[DFT (r2SCAN)] Ti₈Ta₂Nb in C2/m: states at Fermi level with spin-orbit coupling = 1.27 per eV per atom, cohesive energy with spin-orbit coupling = 5.24 eV/atom
[DFT (r2SCAN)] SrPt₂Zn₅ in Immm: states at Fermi level with spin-orbit coupling = 0.41 per eV per atom
[DFT (r2SCAN)] Ir₂CuGa in Fm3̄m: states at Fermi level with spin-orbit coupling = 1.00 per eV per atom
[DFT (r2SCAN)] HfTiCSb in P3̄m1: states at Fermi level with spin-orbit coupling = 0.59 per eV per atom
[DFT (r2SCAN)] Sc2Pd8Te in P4/mmm: states at Fermi level with spin-orbit coupling = 0.27 per eV per atom
[DFT (r2SCAN)] HfPtCuZn in F4̄3m: states at Fermi level with spin-orbit coupling = 0.50 per eV per atom, cohesive energy with spin-orbit coupling = 4.73 eV/atom
[DFT (r2SCAN)] Y3Ag2Sn4 in C2/m: states at Fermi level with spin-orbit coupling = 0.27 per eV per atom
[DFT (r2SCAN)] Ba₄PtAs in I4/mcm: states at Fermi level with spin-orbit coupling = 0.49 per eV per atom
[DFT (r2SCAN)] Ba₂Pt₄Ga₃Al in P4̄m2: states at Fermi level with spin-orbit coupling = 0.51 per eV per atom
[DFT (r2SCAN)] LaAu₅ in F4̄3m: states at Fermi level with spin-orbit coupling = 0.51 per eV per atom
[DFT (r2SCAN)] Mg₈PdSn₂ in Immm: states at Fermi level with spin-orbit coupling = 0.29 per eV per atom
[DFT (r2SCAN)] Chevrel-phase PbMo₆Se₈: states at Fermi level with spin-orbit coupling = 0.44 per eV per atom
[DFT (r2SCAN)] Ba₂PdAuAl₄ in Amm2: states at Fermi level with spin-orbit coupling = 0.50 per eV per atom
[DFT (r2SCAN)] NbVWMo2 in P21/m: states at Fermi level with spin-orbit coupling = 0.53 per eV per atom
[DFT (r2SCAN)] ordered Ta₀.₅Nb₂.₅W in I4/mmm: states at Fermi level with spin-orbit coupling = 1.06 per eV per atom, cohesive energy with spin-orbit coupling = 6.82 eV/atom
[r2SCAN+rVV10] Tl₁₂PoS₅ in C2/m: states at Fermi level with spin-orbit coupling = 0.06 per eV per atom